orthorhombic Ca-Zn-Al-Cd compound Ca8Zn6AlCd (space group Cmmm) by r2SCAN => volume of the conventional unit cell (Z = 2) 803.9 Å³
Pb5SeTe4 (space group R-3m) by r2SCAN => volume of the conventional unit cell (hexagonal axes) 1012 Å³, number of atoms in the cell 30
zinc-blende gallium bismuthide by PET-OMAD-S (machine-learned potential) => volume of the conventional unit cell 253.1 Å³, number of atoms in the cell 8
Na2SbAsTe4 (space group P1) by r2SCAN => volume of the conventional unit cell (Z = 1) 252.5 Å³, volume per atom 31.56 Å³
hexagonal Cr2CO (space group P-6m2) by PBE (remark: doubtful) => volume of the conventional unit cell 34.04 Å³, number of atoms in the cell 4
tetragonal InGaSe2 (indium gallium selenide) (space group I4/mcm) by PET-OMAD-S (machine-learned potential) => volume of the conventional unit cell 393.5 Å³, number of formula units Z 4
orthorhombic Ba2LaCu2AuO7 (space group Pmmm) by r2SCAN => volume of the conventional unit cell 187.1 Å³, number of formula units Z 1
monoclinic HgCd2Te2Se (space group Cm) by r²SCAN+rVV10 => volume of the conventional unit cell 390.0 Å³, number of formula units Z 2
cubic Zn3P2 (zinc phosphide) (space group Pn-3m) by PET-OMat-S (machine-learned potential) => volume of the conventional unit cell 187.0 Å³, number of atoms in the cell 10, volume per atom 18.70 Å³
rhombohedral Nd4Fe3B6 (neodymium iron boride) (space group R-3m) by PBE => volume of the conventional unit cell (hexagonal axes, Z = 3) 571.7 Å³
orthorhombic Pt-Ir-Ag compound Pt2IrAg (space group Pmmm) by PBEsol => volume of the conventional unit cell 60.36 Å³, number of formula units Z 1
monoclinic ZnAl2Se2S2 (space group C2) by r2SCAN => volume of the conventional unit cell 315.4 Å³, number of atoms in the cell 14